First-principles data

1. hexagonal Ti$_{8}$Nb (P6/mmm): PBEsol cell volume (Z = 1) 149.8 Å³, volume per atom 16.64 Å³
2. In2SeS (Pmn21): r2SCAN+D3(BJ)-ATM cell volume 204.1 Å³, number of atoms in the cell 8